Nb3Se5Cl7 [P21/m]
functional: SCAN
cell volume (Z = 2): 790.8 Å³

In6PSb5 [#21]
functional: r²SCANh
volume of the unit cell: 795.0 Å³
number of formula units Z: 2

orthorhombic Fe3B [#62]
functional: PBEsol
volume of the unit cell (16 atoms): 148.2 Å³
volume per atom: 9.263 Å³

V2O5 [#62]
functional: r²SCAN+D4
unit cell volume (Z = 4): 350.8 Å³

Sc4TiO8 [#12]
functional: HSE06
unit cell volume (Z = 2): 316.0 Å³

LiLa7Ni8O16(O2)8 [#1]
functional: HSE06
unit cell volume: 625.9 Å³
number of atoms in the cell: 48

In2PAs [#156]
functional: PET-MAD-S 1.6+D3(BJ) (machine-learned potential)
cell volume V: 106.6 Å³
number of formula units Z: 1

Sn3Si2CGe4 [#44]
functional: PBEsol
unit cell volume: 445.9 Å³
number of formula units Z: 2
volume per atom: 22.30 Å³

GaAl3P3Sb [#160]
functional: PBEsol
volume of the unit cell (hexagonal axes, 24 atoms): 535.7 Å³

Be4SeS3 [Pmn21]
functional: r²SCAN
unit-cell volume: 241.8 Å³
number of formula units Z: 2

Na3Tm2ScTe6 [C2/m]
functional: r²SCAN+rVV10
unit cell volume: 711.8 Å³
number of atoms in the cell: 24

KI2 [#12]
functional: r²SCAN
cell volume V: 586.6 Å³
number of atoms in the cell: 12

CaPoO3 [R3c]
functional: HSE06
volume of the conventional unit cell (hexagonal axes, Z = 6): 469.5 Å³

MgHg4Te5 [I-4m2]
functional: r²SCAN
unit-cell volume: 701.0 Å³
number of formula units Z: 2

Ru2Co3Ag [#123]
functional: MACE-MPA-0 (machine-learned potential)
volume of the unit cell: 78.67 Å³
number of formula units Z: 1

Hf2MnFeIr2Al2 [P-4m2]
functional: r²SCAN
unit cell volume: 122.8 Å³
number of formula units Z: 1
volume per atom: 15.35 Å³

AuRhCu2 [#123]
functional: HISS
remark: doubtful: it relaxed to a cell whose proportions differ from the given one's by over 8%
volume of the unit cell: 54.50 Å³
number of formula units Z: 1
volume per atom: 13.63 Å³

Ta2SiC [#166]
functional: HSE06
unit cell volume (hexagonal axes, Z = 3): 167.2 Å³
volume per atom: 13.93 Å³

Ca7TaSi4O17F [#7]
functional: r²SCAN
unit cell volume (Z = 2): 784.2 Å³

SrGa2Se4 [Cccm]
functional: vdW-DF-cx
unit cell volume: 756.7 Å³
number of atoms in the cell: 28
volume per atom: 27.03 Å³

CoPt2Ni [#156]
functional: r²SCAN
cell volume (Z = 1): 53.65 Å³
volume per atom: 13.41 Å³

Mg2SSe [#115]
functional: MACE-MPA-0 (machine-learned potential)
unit-cell volume (8 atoms): 201.8 Å³

MnIr5 [#65]
functional: MACE-MPA-0 (machine-learned potential)
cell volume V (12 atoms): 170.0 Å³
volume per atom: 14.16 Å³

C11H15N3OS [#2]
functional: r²SCAN+rVV10
cell volume: 569.2 Å³
number of formula units Z: 2
volume per atom: 9.180 Å³